First-principles data

## ZnCu$_2$SiTe$_3$S (010) surface (Cm, No. 8)
the study of adsorption in HSE06+D4 (starting from r²SCAN's structures) results
remark: at this coverage
energy change on hydrogen adsorption using the HSE06 hybrid functional with Grimme's D4 dispersion: 0.55 eV

## Hf$_5$BN$_4$ (001) surface (I4/m, No. 87)
the study of adsorption in HSE06+D4 (starting from r²SCAN's structures) results
energy change on hydrogen adsorption using the HSE06 hybrid functional with Grimme's D4 dispersion: -0.23 eV